First-principles data

r2SCAN+rVV10 predicts that Cl6Na2RbTl3 [C2/m, monoclinic] has a barycentre of the filled part of the Cl 3p band referenced to the valence band edge Ev of -1.72 eV.

r2SCAN+rVV10 predicts that BaBr12Pb5 [C2/m, monoclinic] has a barycentre of the filled part of the Br 4p band referenced to the valence band edge Ev of -1.61 eV.

r2SCAN predicts that Mn3Ga2Cr12Se24 [I-4m2] has a barycentre of the filled part of the Cr 3d band referenced to the valence band edge Ev of -2.28 eV, a 4p orbital population per Se atom (occupied states) of 4.7 and a barycentre of the filled part of the Se 4p band referenced to the valence band edge Ev of -3.03 eV.

r2SCAN+rVV10 predicts that Cl2HTl [I4/mcm, tetragonal] has a barycentre of the filled part of the Cl 3p band referenced to the valence band edge Ev of -2.37 eV.